Computed values

According to DFT (r2SCAN), AgAuF6 in R-3 has a volume of the conventional unit cell (hexagonal axes) of 404.4 Å³ and a number of atoms in the cell of 24. According to DFT (PBEsol), HfZrSnO6 in I4mm has a volume of the conventional unit cell (Z = 2) of 194.6 Å³ and a volume per atom of 10.81 Å³. At the MACE-MPA-0 (machine-learned potential) level, Ni3GeSe4 in Amm2 shows a volume of the conventional unit cell (16 atoms) of 316.7 Å³ and a volume per atom of 19.79 Å³. According to PET-MAD-S 1.6+D3(BJ) (machine-learned potential), V2S5 in P2_1/m has a volume of the conventional unit cell (14 atoms) of 278.8 Å³. At the rev-vdW-DF2 level, In2Si4O11 in P-1 shows a volume of the conventional unit cell (17 atoms) of 255.0 Å³. According to r2SCAN+rVV10, Ti2Nb in P-3m1 has a volume of the conventional unit cell of 52.23 Å³ and a number of atoms in the cell of 3. At the PET-OMAD-S (machine-learned potential) level, CuInSTe in R3m shows a volume of the conventional unit cell (hexagonal axes) of 306.8 Å³ and a number of atoms in the cell of 12. At the DFT (r2SCAN) level, CeAu2Si2 in I4/mmm shows a volume of the conventional unit cell of 190.8 Å³ and a number of atoms in the cell of 10. At the hybrid DFT (HSE06) level, PdCu4As in F-43m shows a volume of the conventional unit cell of 323.2 Å³ and a number of formula units Z of 4. According to DFT (r2SCAN), Hf12Al4C7 in P-3m1 has a volume of the conventional unit cell (69 atoms) of 1059 Å³. At the DFT (PBE) level, GeSi3C3Sn in Pmm2 shows a volume of the conventional unit cell of 110.5 Å³ and a number of formula units Z of 1. At the SevenNet-0 (machine-learned potential) level, Mg4SSeTe2 in Cm shows a volume of the conventional unit cell of 469.6 Å³, a number of formula units Z of 2 and a volume per atom of 29.35 Å³. According to PET-OMat-S (machine-learned potential), tetragonal TlInTe2 has a volume of the conventional unit cell of 558.6 Å³, a number of formula units Z of 4 and a volume per atom of 34.91 Å³. At the r2SCAN+SOC level, B19 TiPt shows a volume of the conventional unit cell of 61.48 Å³ and a number of formula units Z of 2. At the PET-OMAD-S (machine-learned potential) level, CaSr3S4 in P4/mmm shows a volume of the conventional unit cell (8 atoms) of 204.8 Å³. According to DFT (PBE), C in Fd-3m has a volume of the conventional unit cell of 45.42 Å³ and a number of atoms in the cell of 8.